Simulation summary

PtCs2H6 (space group Fm-3m, #225) | r2SCAN+D3 | E_f -0.5 eV atom⁻¹
TcLaNaO4 (space group Aem2, #39) | r²SCAN | E_f -2.5 eV atom⁻¹
WAlCO (space group P3m1, #156) | r²SCAN | E_f -0.8 eV atom⁻¹
MoAg (space group P4/nmm, #129) | LDA | E_f 0.4 eV atom⁻¹
Hf2CuAl (space group P4/mmm) | PET-OMat-S (machine-learned potential) | E_f -0.2 eV atom⁻¹
NbMoS2Br2 (space group Imm2), no spin | r2SCAN+rVV10 | E_f -1.1 eV atom⁻¹
Mo3CP2 (space group R32) | r2SCAN+SOC (remark: doubtful: it includes the strain energy of another functional's geometry) | E_f -0.4 eV atom⁻¹
CrAgLiF6 (space group C2, #5) | r2SCAN+U | E_f -2.5 eV atom⁻¹
monoclinic sodium yttrium chloride | PBE (remark: doubtful: it includes the strain energy of another functional's geometry) | E_f -2.0 eV atom⁻¹
bromine monochloride (space group Cmcm, #63), spin-unpolarized | r2SCAN+rVV10 | E_f -0.1 eV atom⁻¹
niobium pentoxide (space group Fmm2, #42), spin-unpolarized | r²SCAN | E_f -2.9 eV atom⁻¹ [experimental value: Nb2O5 (phase not stated): formation enthalpy = -454 kcal/mol (298 K)]
Zn2Ir4ReLi (space group P-6m2, #187), spin-unpolarized | r²SCAN | E_f -0.2 eV atom⁻¹